Computed values

SnSi5N8 (#216) by PBEsol → unit cell volume 508.7 Å³, number of formula units Z 4, volume per atom 9.084 Å³
orthorhombic barium titanium oxide by PBE → unit cell volume (10 atoms) 135.5 Å³, volume per atom 13.55 Å³